First-principles data

We ran DFT (PBEsol) on LaIr₂B₂C in No. 139 and found that its cell volume is 154.7 Å³ and its number of atoms in the cell is 12.
When TlP₆Br in No. 7 is calculated with DFT-LDA, the cell volume (Z = 2) is 365.0 Å³.